{"compound": "SnCu3", "space_group": "P63/mmc, hexagonal", "method": "SG4", "unit cell volume (8 atoms) [Å³]": 110.9}
{"compound": "Ni5Zn", "space_group": "P-62m, hexagonal", "method": "MACE-MPA-0 (machine-learned potential)", "unit-cell volume [Å³]": 67.77, "number of atoms in the cell": 6}
{"compound": "GaIn2ScN4", "space_group": "C2/m, monoclinic", "method": "PET-MAD-S 1.6 (machine-learned potential)", "unit-cell volume [Å³]": 183.3, "number of formula units Z": 2}
{"compound": "antimony tetroxide", "space_group": "I41/amd, tetragonal", "method": "MACE-MPA-0 (machine-learned potential)", "unit cell volume (12 atoms) [Å³]": 188.7}
{"compound": "Ta7PbO9", "space_group": "P4/mmm, tetragonal", "method": "HSE", "cell volume V [Å³]": 214.9, "number of formula units Z": 1}
{"compound": "Nb4TaHfN6", "space_group": "P-6m2, hexagonal", "method": "HSE", "unit cell volume [Å³]": 127.4, "number of formula units Z": 1, "volume per atom [Å³]": 10.62}
{"compound": "Pt2Nb", "space_group": "Fd-3m, cubic", "method": "r²SCAN", "conventional cell volume [Å³]": 396.6, "number of atoms in the cell": 24}
{"compound": "ZnMgO2", "space_group": "Pna21, orthorhombic", "method": "MACE-MPA-0 (machine-learned potential)", "unit cell volume [Å³]": 195.7, "number of atoms in the cell": 16}
{"compound": "cubic cadmium sulfide", "space_group": "F-43m, cubic", "method": "PET-OMat-S (machine-learned potential)", "volume of the unit cell (Z = 4) [Å³]": 209.2}
{"compound": "MgCd2Se3", "space_group": "I-4m2", "method": "PET-OMat-S (machine-learned potential)", "unit cell volume (Z = 2) [Å³]": 346.4}
{"compound": "AlTiNi2", "space_group": "Fm-3m, cubic", "method": "revTPSS", "conventional cell volume (16 atoms) [Å³]": 198.2}
{"compound": "Ag2GeS2Se", "space_group": "Cmc21, orthorhombic", "method": "r²SCAN+D3(BJ)-ATM", "cell volume V [Å³]": 556.8, "number of atoms in the cell": 24}
{"compound": "Cu2PtLi", "space_group": "P4/mmm, tetragonal", "method": "GGA-PBEsol", "volume of the unit cell (Z = 1) [Å³]": 48.88, "volume per atom [Å³]": 12.22}
{"compound": "indium bismuthide", "space_group": "P42/mnm, tetragonal", "method": "HSE", "volume of the unit cell [Å³]": 324.7, "number of atoms in the cell": 8}
{"compound": "CrNa5Cl8", "space_group": "Cmmm, orthorhombic", "method": "r²SCAN+U+rVV10", "unit-cell volume [Å³]": 662.2, "number of formula units Z": 2}
{"compound": "Pt3Ru", "space_group": "Cmmm, orthorhombic", "method": "GGA-PBEsol", "unit-cell volume (8 atoms) [Å³]": 116.8}
{"compound": "FeCo", "space_group": "P21/m, monoclinic", "method": "PET-OMat-S (machine-learned potential)", "unit cell volume [Å³]": 45.57, "number of formula units Z": 2}
{"compound": "iridium monoboride", "space_group": "Cmcm, orthorhombic", "method": "r²SCAN+SOC", "volume of the unit cell [Å³]": 91.92, "number of formula units Z": 4}
{"compound": "MoP2", "space_group": "C2/m", "method": "GGA-PBEsol", "unit-cell volume [Å³]": 171.5, "number of atoms in the cell": 12, "volume per atom [Å³]": 14.29}
{"compound": "Si2S5", "space_group": "I41/acd, tetragonal", "method": "r²SCAN+rVV10", "conventional cell volume [Å³]": 2901, "number of formula units Z": 16}
{"compound": "Ga2TiMg", "space_group": "P4/mmm, tetragonal", "method": "HSE", "unit cell volume [Å³]": 64.91, "number of formula units Z": 1, "volume per atom [Å³]": 16.23}
{"compound": "Al2AsSb", "space_group": "P-4m2", "method": "GGA-PBEsol", "unit cell volume [Å³]": 103.5, "number of atoms in the cell": 4, "volume per atom [Å³]": 25.88}
{"compound": "B1 hafnium nitride", "method": "GGA-PBE", "cell volume [Å³]": 94.07, "number of formula units Z": 4}
{"compound": "Ta2Li16N8O", "space_group": "R-3, rhombohedral", "method": "MACE-MPA-0 (machine-learned potential)", "volume of the conventional unit cell (hexagonal axes) [Å³]": 802.2, "number of formula units Z": 3}